First-principles data

r2SCAN gives tetragonal In4GaP5 (I-4, no. 82) a cell volume V of 491.0 Å³ and a number of formula units Z of 2. SevenNet-l3i5+D3(BJ) (machine-learned potential) gives rhombohedral ordered Sn0.5Si0.5O2 (R-3m, no. 166) a volume of the conventional unit cell (hexagonal axes) of 797.2 Å³ and a number of atoms in the cell of 36. r2SCAN gives hexagonal HfRu6P4 (P-6m2, no. 187) a unit cell volume (Z = 1) of 149.6 Å³. PET-MAD-S 1.6 (machine-learned potential) gives rhombohedral InBSb2 (R3m, no. 160) a unit-cell volume (hexagonal axes, Z = 3) of 307.1 Å³ and a volume per atom of 25.59 Å³. SevenNet-0 (machine-learned potential) predicts that tetragonal Sn2TeO5 (P-421c, no. 114) has a unit-cell volume of 1147 Å³ and a number of formula units Z of 8. r2SCAN gives MgSiAs2 (P21) a unit-cell volume (24 atoms) of 563.0 Å³ and a volume per atom of 23.46 Å³. PBEsol gives hexagonal Cu3In2Ga (P6/mmm, no. 191) a volume of the conventional unit cell of 102.6 Å³, a number of atoms in the cell of 6 and a volume per atom of 17.10 Å³. r2SCAN gives Sc4AuAg3 (P4/mmm) a unit cell volume of 158.2 Å³ and a number of atoms in the cell of 8. r2SCAN predicts that orthorhombic BeSi2B2 (Pnma, no. 62) has a unit cell volume (20 atoms) of 212.6 Å³ and a volume per atom of 10.63 Å³. r2SCAN gives trigonal Sr3Bi2 (P-3m1, no. 164) a conventional cell volume of 204.6 Å³, a number of formula units Z of 1 and a volume per atom of 40.91 Å³. r2SCAN predicts that hexagonal ZrV2C (P63/mmc, no. 194) has a unit cell volume of 110.1 Å³, a number of atoms in the cell of 8 and a volume per atom of 13.76 Å³. PET-OMAD-S (machine-learned potential) gives orthorhombic HfSc2N3 (Immm, no. 71) a volume of the unit cell of 133.9 Å³ and a number of atoms in the cell of 12. HSE06 predicts that Ag7Ni (C2/m) has a volume of the unit cell of 268.2 Å³, a number of atoms in the cell of 16 and a volume per atom of 16.76 Å³. PET-OMAD-S+D3(BJ) (machine-learned potential) predicts that rhombohedral YSI (R-3m, no. 166) has a cell volume V (hexagonal axes, 18 atoms) of 515.8 Å³. PET-MAD-S 1.6 (machine-learned potential) predicts that Hg4Zn2Se3S3 (Cm) has a unit cell volume (Z = 2) of 613.2 Å³. PBEsol predicts that monoclinic Y2CoMnCSi2 (Cm, no. 8) has a conventional cell volume of 210.9 Å³ and a number of atoms in the cell of 14. r2SCAN+D4 gives tetragonal PoAlGaTe4 (I-4, no. 82) a cell volume (Z = 2) of 456.8 Å³. LDA gives SrPbHf2O6 (P4/nbm) a volume of the conventional unit cell (20 atoms) of 265.1 Å³. r2SCAN gives YCuIn3 (Fmm2) a unit-cell volume (20 atoms) of 452.0 Å³. r2SCAN predicts that tetragonal MgGa2Se4 (I-42m, no. 121) has a unit-cell volume (14 atoms) of 354.0 Å³. PET-OMat-S (machine-learned potential) predicts that tetragonal Pb2MnZnO4 (P4/mmm, no. 123) (remark: not the ground state) has a cell volume of 133.7 Å³ and a number of atoms in the cell of 8. PBE+D3 predicts that thiospinel FeCr2S4 (remark: D3 may have made this false) has a cell volume of 969.9 Å³ and a number of formula units Z of 8. rev-vdW-DF2 predicts that trigonal ordered SnTiS0.5Se3.5 (P3m1, no. 156) has a unit cell volume of 285.3 Å³ and a number of atoms in the cell of 12. r2SCAN gives Li2Ca2Sn3 (Cmcm) a unit cell volume of 717.6 Å³ and a number of atoms in the cell of 28.